r2SCAN+rVV10 gives rhombohedral PF3 (R3m, #160) a ρ of 2.17 g/cm³, a signed distance to the hull of all other phases (positive above) of 38 meV/atom and an E_coh per atom of 4.04 eV/atom.

r2SCAN+U predicts that CaV2O5 (Pmmn) has a specific heat capacity at 300 K of 0.669 J/g·K.

r²SCAN gives orthorhombic PtRhFeNb (Pmmm, #47) a magnetisation μ0M of 0.38 T and a degree of spin polarisation at the Fermi energy of -68 %.

r²SCAN gives tetragonal AuPtRhTi (I-4m2, #119) a shear modulus μ of 75.4 GPa, a modulus of elasticity of 203 GPa, a Poisson coefficient of 0.35, a ρ of 14.8 g/cm³, a bulk modulus B of 222 GPa and a universal anisotropy index A^U of 2.4.